Simulation summary

| Compound | Space group | Functional | Result |
|---|---|---|---|
| InGeMoO6 | P42nm, No. 102 | r2SCAN+U | basal-plane hole effective mass 2.7 m₀; c-axis hole effective mass 3.3 m₀ |
| NaAu2F7 | C2/c | r²SCAN | valence-band hole effective mass at an angle of 10° to the reciprocal axis a* 21 m₀; hole effective mass along the b axis 24 m₀; hole band mass in a direction inclined at 10° to [001] 32 m₀ |
| Ag3SeF | P21/c, No. 14 | r²SCAN | hole band mass in a direction inclined at 4° to [001] 0.84 m₀; hole effective mass along the b axis 1.3 m₀; valence-band hole effective mass at an angle of 4° to the reciprocal axis a* 5.9 m₀ |
| C6H10Cl2Cu2N2O2 | C2/c, No. 15 | r2SCAN+rVV10 | effective hole mass mh parallel to [10−1] 2.1 m₀; hole effective mass along the b axis 20 m₀; effective mass of holes at 23° to the ab-plane normal 22 m₀ |
| BiS2 | C2/m, No. 12 | r2SCAN+rVV10 | hole effective mass along the b axis 0.50 m₀; valence-band hole effective mass at an angle of 7° to the reciprocal axis a* 1.1 m₀; hole band mass in a direction inclined at 7° to [001] 3.6 m₀ |
| Ca2LaCu2GaO7 | P1 | r²SCAN | hole effective mass along the b axis 0.30 m₀; a-axis hole mass mh,a 0.54 m₀ |
| Mo2WO6 | P42/mnm, No. 136 | r2SCAN+U | basal-plane hole effective mass 2.0 m₀; c-axis hole effective mass 10 m₀ |
| NpLiNa2Cl8 | P2/m, No. 10 | r2SCAN+rVV10 | hole eff. mass (20° from a) 4.4 m₀; effective mass of holes at 20° to the ab-plane normal 21 m₀; hole effective mass along the b axis 43 m₀ |